Computed values

Within r²SCAN, the 193Ir Mössbauer effect in InZnIrRh (space group F-43m) is found to have an Ir IS vs. Ir metal of -1.40 mm/s and an Ir Mössbauer ΔEQ of 0.00 mm/s.

The 193Ir Mössbauer effect in AuIrMg2 (space group Fm-3m) was studied in r²SCAN, where its Ir IS vs. Ir metal equals 0.06 mm/s and its Ir Mössbauer ΔEQ equals 0.00 mm/s.

Within r²SCAN, the 193Ir Mössbauer spectrum of InAlIrO6 (space group P-31c) is found to have an Ir IS vs. Ir metal of 0.79 mm/s.

The 193Ir Mössbauer effect in CuIr2Y2 (space group Immm) was studied in r²SCAN, where its Ir IS vs. Ir metal equals 1.74 mm/s.